Calculated properties

Ba4N2F in R-3m, No. 166 by r2SCAN+rVV10 => ε2 at 3 eV excluding the intraband (Drude) term 5.8, ε2 at 5 eV excluding the intraband (Drude) term 3.2
Pd5CuAu6 in Immm, No. 71 by DFT-r2SCAN => ε2 at 3 eV excluding the intraband (Drude) term 11, ε2 at 5 eV excluding the intraband (Drude) term 5.0
Y6SbAs2S3 in C2/m, No. 12 by DFT-r2SCAN => ε2 at 0.5 eV excluding the intraband (Drude) term 31, ε2 at 0.75 eV excluding the intraband (Drude) term 7.5, ε2 at 1 eV excluding the intraband (Drude) term 3.4, ε2 at 1.25 eV excluding the intraband (Drude) term 1.9, ε2 at 1.5 eV excluding the intraband (Drude) term 1.7, ε2 at 2 eV excluding the intraband (Drude) term 3.0
Ca6Bi2NS in Fm-3m, No. 225 by r2SCAN+rVV10 => ε2 at 0.5 eV excluding the intraband (Drude) term 9.3, ε2 at 0.75 eV excluding the intraband (Drude) term 6.1, ε2 at 1 eV excluding the intraband (Drude) term 5.7, ε2 at 1.25 eV excluding the intraband (Drude) term 3.4, ε2 at 1.5 eV excluding the intraband (Drude) term 1.4, ε2 at 2 eV excluding the intraband (Drude) term 0.69
TiVMn in Imma, No. 74 by DFT-r2SCAN => ε2 at 3 eV excluding the intraband (Drude) term 20, ε2 at 5 eV excluding the intraband (Drude) term 9.2
Rh6AuZn5 in Immm by DFT-r2SCAN => ε2 at 0.5 eV excluding the intraband (Drude) term 128, ε2 at 0.75 eV excluding the intraband (Drude) term 60, ε2 at 1 eV excluding the intraband (Drude) term 28, ε2 at 1.25 eV excluding the intraband (Drude) term 18, ε2 at 1.5 eV excluding the intraband (Drude) term 15, ε2 at 2 eV excluding the intraband (Drude) term 18
Zr6Ru5Pd in Immm, No. 71 by DFT-r2SCAN => ε2 at 3 eV excluding the intraband (Drude) term 18, ε2 at 5 eV excluding the intraband (Drude) term 13
ScPt5B in P4/mmm, No. 123 by DFT-r2SCAN => ε2 at 0.5 eV excluding the intraband (Drude) term 28, ε2 at 0.75 eV excluding the intraband (Drude) term 27, ε2 at 1 eV excluding the intraband (Drude) term 19, ε2 at 1.25 eV excluding the intraband (Drude) term 17, ε2 at 1.5 eV excluding the intraband (Drude) term 19, ε2 at 2 eV excluding the intraband (Drude) term 24
Pd3CuAu2 in Cmmm by DFT-r2SCAN => ε2 at 0.5 eV excluding the intraband (Drude) term 35, ε2 at 0.75 eV excluding the intraband (Drude) term 30, ε2 at 1 eV excluding the intraband (Drude) term 27, ε2 at 1.25 eV excluding the intraband (Drude) term 24, ε2 at 1.5 eV excluding the intraband (Drude) term 22, ε2 at 2 eV excluding the intraband (Drude) term 15
PdPtIn in P21/m, No. 11 by DFT-r2SCAN => ε2 at 0.5 eV excluding the intraband (Drude) term 38, ε2 at 0.75 eV excluding the intraband (Drude) term 18, ε2 at 1 eV excluding the intraband (Drude) term 16, ε2 at 1.25 eV excluding the intraband (Drude) term 16, ε2 at 1.5 eV excluding the intraband (Drude) term 18, ε2 at 2 eV excluding the intraband (Drude) term 13
Sr2Pd4CuSi3 in P-4m2 by DFT-r2SCAN => ε2 at 0.5 eV excluding the intraband (Drude) term 75, ε2 at 0.75 eV excluding the intraband (Drude) term 48, ε2 at 1 eV excluding the intraband (Drude) term 28, ε2 at 1.25 eV excluding the intraband (Drude) term 19, ε2 at 1.5 eV excluding the intraband (Drude) term 14, ε2 at 2 eV excluding the intraband (Drude) term 9.5
TmNiSn in Pnma, No. 62 by DFT-r2SCAN => ε2 at 3 eV excluding the intraband (Drude) term 12, ε2 at 5 eV excluding the intraband (Drude) term 8.8
NdRuAsO in P4/nmm, No. 129 by DFT-r2SCAN => ε2 at 0.5 eV excluding the intraband (Drude) term 2.0, ε2 at 0.75 eV excluding the intraband (Drude) term 4.5, ε2 at 1 eV excluding the intraband (Drude) term 4.4, ε2 at 1.25 eV excluding the intraband (Drude) term 4.6, ε2 at 1.5 eV excluding the intraband (Drude) term 4.1, ε2 at 2 eV excluding the intraband (Drude) term 16
Nb3W5 in Im-3m, No. 229 by DFT-r2SCAN => ε2 at 0.5 eV excluding the intraband (Drude) term 44, ε2 at 0.75 eV excluding the intraband (Drude) term 31, ε2 at 1 eV excluding the intraband (Drude) term 26, ε2 at 1.25 eV excluding the intraband (Drude) term 28, ε2 at 1.5 eV excluding the intraband (Drude) term 28, ε2 at 2 eV excluding the intraband (Drude) term 20
CaNiPtSi2 in I-4m2, No. 119 by DFT-r2SCAN => ε2 at 0.5 eV excluding the intraband (Drude) term 68, ε2 at 0.75 eV excluding the intraband (Drude) term 53, ε2 at 1 eV excluding the intraband (Drude) term 32, ε2 at 1.25 eV excluding the intraband (Drude) term 18, ε2 at 1.5 eV excluding the intraband (Drude) term 13, ε2 at 2 eV excluding the intraband (Drude) term 8.1
Sc4PdAg2Ga in R-3m by DFT-r2SCAN => ε2 at 3 eV excluding the intraband (Drude) term 8.3, ε2 at 5 eV excluding the intraband (Drude) term 8.3
Y2Zn16Ga in R3m, No. 160 by DFT-r2SCAN => ε2 at 3 eV excluding the intraband (Drude) term 22, ε2 at 5 eV excluding the intraband (Drude) term 5.1
MgHf4Rh5 in P4/mmm, No. 123 by DFT-r2SCAN => ε2 at 3 eV excluding the intraband (Drude) term 9.5, ε2 at 5 eV excluding the intraband (Drude) term 13
Y2Pd4Zn5 in Fmmm, No. 69 by DFT-r2SCAN => ε2 at 3 eV excluding the intraband (Drude) term 10, ε2 at 5 eV excluding the intraband (Drude) term 6.0
HgAsP in Cm by r2SCAN+rVV10 => ε2 at 0.5 eV excluding the intraband (Drude) term 0.01, ε2 at 0.75 eV excluding the intraband (Drude) term 1.8, ε2 at 1 eV excluding the intraband (Drude) term 9.3, ε2 at 1.25 eV excluding the intraband (Drude) term 10, ε2 at 1.5 eV excluding the intraband (Drude) term 9.9, ε2 at 2 eV excluding the intraband (Drude) term 10
EuCu2Si2 in I4/mmm by DFT-r2SCAN => ε2 at 0.5 eV excluding the intraband (Drude) term 71, ε2 at 0.75 eV excluding the intraband (Drude) term 60, ε2 at 1 eV excluding the intraband (Drude) term 24, ε2 at 1.25 eV excluding the intraband (Drude) term 14, ε2 at 1.5 eV excluding the intraband (Drude) term 11, ε2 at 2 eV excluding the intraband (Drude) term 12
Pd2CuGa8 in C2/m by DFT-r2SCAN => ε2 at 0.5 eV excluding the intraband (Drude) term 83, ε2 at 0.75 eV excluding the intraband (Drude) term 67, ε2 at 1 eV excluding the intraband (Drude) term 54, ε2 at 1.25 eV excluding the intraband (Drude) term 44, ε2 at 1.5 eV excluding the intraband (Drude) term 37, ε2 at 2 eV excluding the intraband (Drude) term 31
Ag2Zn2Ga5 in P-1, No. 2 by DFT-r2SCAN => ε2 at 0.5 eV excluding the intraband (Drude) term 117, ε2 at 0.75 eV excluding the intraband (Drude) term 66, ε2 at 1 eV excluding the intraband (Drude) term 50, ε2 at 1.25 eV excluding the intraband (Drude) term 44, ε2 at 1.5 eV excluding the intraband (Drude) term 43, ε2 at 2 eV excluding the intraband (Drude) term 34
Ti3TaC2 in R-3m, No. 166 by DFT-r2SCAN => ε2 at 0.5 eV excluding the intraband (Drude) term 33, ε2 at 0.75 eV excluding the intraband (Drude) term 26, ε2 at 1 eV excluding the intraband (Drude) term 26, ε2 at 1.25 eV excluding the intraband (Drude) term 24, ε2 at 1.5 eV excluding the intraband (Drude) term 23, ε2 at 2 eV excluding the intraband (Drude) term 18
NbMnCo2 in Fm-3m, No. 225 by DFT-r2SCAN => ε2 at 0.5 eV excluding the intraband (Drude) term 48, ε2 at 0.75 eV excluding the intraband (Drude) term 28, ε2 at 1 eV excluding the intraband (Drude) term 14, ε2 at 1.25 eV excluding the intraband (Drude) term 11, ε2 at 1.5 eV excluding the intraband (Drude) term 16, ε2 at 2 eV excluding the intraband (Drude) term 21
Mg2MnNi3 in P63/mmc, No. 194 by DFT-r2SCAN => ε2 at 3 eV excluding the intraband (Drude) term 13, ε2 at 5 eV excluding the intraband (Drude) term 5.5
Ho4Rh7Ge6 in Im-3m by DFT-r2SCAN => ε2 at 0.5 eV excluding the intraband (Drude) term 60, ε2 at 0.75 eV excluding the intraband (Drude) term 26, ε2 at 1 eV excluding the intraband (Drude) term 16, ε2 at 1.25 eV excluding the intraband (Drude) term 15, ε2 at 1.5 eV excluding the intraband (Drude) term 21, ε2 at 2 eV excluding the intraband (Drude) term 29
InSnSb in R3m, No. 160 by r2SCAN+rVV10 => ε2 at 3 eV excluding the intraband (Drude) term 11, ε2 at 5 eV excluding the intraband (Drude) term 4.0
ScNiAl5 in P4/mmm, No. 123 by DFT-r2SCAN => ε2 at 0.5 eV excluding the intraband (Drude) term 14, ε2 at 0.75 eV excluding the intraband (Drude) term 15, ε2 at 1 eV excluding the intraband (Drude) term 17, ε2 at 1.25 eV excluding the intraband (Drude) term 20, ε2 at 1.5 eV excluding the intraband (Drude) term 20, ε2 at 2 eV excluding the intraband (Drude) term 29
PdPtZn6 in Fmmm, No. 69 by DFT-r2SCAN => ε2 at 3 eV excluding the intraband (Drude) term 9.2, ε2 at 5 eV excluding the intraband (Drude) term 7.6
Sr5Nb5O17 in Pnnm, No. 58 by DFT-r2SCAN => ε2 at 3 eV excluding the intraband (Drude) term 0.01, ε2 at 5 eV excluding the intraband (Drude) term 4.9
PdPt2Se4 in Fd-3m by DFT-r2SCAN => ε2 at 3 eV excluding the intraband (Drude) term 8.4, ε2 at 5 eV excluding the intraband (Drude) term 4.2